r2SCAN gives In₂LiKO₄ (Cmcm) an electron effective mass along a of 0.24 m_e, an electron effective mass along the c axis of 0.27 m_e and an electron effective mass along [010] of 0.28 m_e.
r²SCAN+rVV10 gives Ba₂PAt (R3̄m) an electron effective mass in the ab plane of 0.45 m_e and an electron effective mass along the c axis of 0.53 m_e.
r²SCAN+rVV10 gives Li2C5O5·2H2O (C2/c) an effective mass mn* for electrons 2° away from the c axis of 4.6 m_e and an electron effective mass along [010] of 9.4 m_e.
r²SCAN+rVV10 predicts that K2ZrBr2Cl4 (C2/m) has a conduction-band effective mass along the bc-plane normal of 2.0 m_e, an electron effective mass along the c axis of 4.0 m_e and an electron effective mass along [010] of 4.1 m_e.
r²SCAN+rVV10 predicts that Ca5Ge2Te2 (Cmce) has an electron effective mass along the c axis of 0.64 m_e, an electron effective mass along [010] of 0.74 m_e and an electron effective mass along a of 6.0 m_e.
r2SCAN predicts that PuLa₃Cs₃O₈ (R3̄m) has an electron effective mass in the ab plane of 8.8 m_e and an electron effective mass along the c axis of 9.1 m_e.
r²SCAN+rVV10 predicts that C₁₃H₁₀N₄S (C2/c) has an electron effective mass along [010] of 2.5 m_e, an electron effective mass me* at 24° to [101] of 2.7 m_e and an electron effective mass me* at 16° to [101̄] of 8.6 m_e.
r²SCAN+U predicts that Nb₃TiO₆ (R3̄) has an electron effective mass in the ab plane of 3.4 m_e and an electron effective mass along the c axis of 4.2 m_e.
r2SCAN gives EuRb₂F₆ (P3̄m1) an electron effective mass in the ab plane of 8.4 m_e and an electron effective mass along the c axis of 30 m_e.
r2SCAN gives ScGaB₂O₆ (R3̄) an electron effective mass in the ab plane of 3.1 m_e and an electron effective mass along the c axis of 7.7 m_e.
r2SCAN predicts that MgCu₂F₈ (P2₁/c) has an electron effective mass me* at 26° to [101] of 1.0 m_e, an electron effective mass me* at 12° to [101̄] of 2.2 m_e and an electron effective mass along [010] of 34 m_e.
r²SCAN+rVV10 predicts that K3Sc2TiTe6 (C2/m) has an electron effective mass me* at 4° from a of 2.3 m_e, an electron effective mass along [010] of 2.5 m_e and an electron mass 4° off the ab-plane normal of 4.0 m_e.